{"compound": "beta-PtI2", "space_group": "#14", "method": "r2SCAN+rVV10", "elastic constant C46 [GPa]": 4.6}
{"compound": "LaPd4Ga2Al", "space_group": "R-3m", "method": "r2SCAN", "formation energy [eV atom⁻¹]": -0.80}
{"compound": "Sr3FeScO6", "space_group": "R-3c", "system": "at 600 K", "method": "r2SCAN+U", "ω at 50% κph accumulation [1/cm]": 83, "ω at 90% κph accumulation [1/cm]": 333}
{"compound": "SrCaCr2O8", "space_group": "#119", "method": "DD-RSH-CAM", "calculated largest energy gap near the Fermi level [eV]": 6.025, "calculated energy gap between occupied and unoccupied states [eV]": 6.025}
{"compound": "KH2AsO4", "space_group": "#122", "method": "r2SCAN", "modulus of the hydrogen nuclear quadrupole coupling e²Qq/h [MHz]": 0.029, "highest pure quadrupole resonance frequency of hydrogen [MHz]": 0.023, "As-site Vzz [×10²¹ V/m²]": 1.07, "(Vxx − Vyy)/Vzz at the As site": 0.00, "modulus of the arsenic nuclear quadrupole coupling e²Qq/h [MHz]": 8.04, "highest pure quadrupole resonance frequency of arsenic [MHz]": 4.02}
{"compound": "NiPtF6", "space_group": "P312", "method": "r2SCAN", "largest local spin magnetic moment μ_spin [μB]": 1.739}
{"compound": "Co3Pd5Ni2", "space_group": "#156", "system": "Ni-site Ag (site 1 of 2), 16.7% Ag doping", "method": "PBEsol", "unit-cell edge length a [Å]": 2.659, "cell parameter along the c axis [Å]": 21.13, "average distance from the dopant site to its 12 nearest neighbors [Å]": 2.657, "change in cell volume per atom [%]": 1.524}
{"compound": "AgPdF6", "space_group": "#2", "system": "neutral Ag monovacancy, under Ag-rich growth conditions, 1a site at x = 0, y = 0, z = 0", "method": "r2SCAN", "E_f (unrelaxed) [eV]": 4.99, "Δμ_tot [μB]": 1}
{"compound": "Fr2Cu3ZrF12", "space_group": "#166", "method": "HSE06", "calculated energy band gap [eV]": 4.70}
{"compound": "CoPt", "space_group": "#129", "method": "r2SCAN", "bare conduction-electron plasma energy Ep [eV]": 7.04, "minimum Drude plasma frequency over polarization directions [eV]": 5.36, "energy of the lowest plasmon mode [eV]": 22.40, "−ε1/ε2 at 633 nm": 0.70, "opaque-surface solar absorptance α_sol [%]": 27, "VLT (10 nm film) [%]": 19}
{"compound": "amorphous As42Ge18Te40", "method": "r2SCAN+rVV10", "remark": "a learned potential made the glass", "site-averaged As Born charge [e]": 0.14, "site-averaged Ge Born charge [e]": 1.91, "site-averaged Te Born charge [e]": -1.03}
{"compound": "CaZrBi2", "space_group": "R-3m", "system": "+2.4% uniaxial strain along [1-100]", "method": "HSE12s", "remark": "without LO-TO splitting", "highest Γ-point phonon frequency [1/cm]": 181}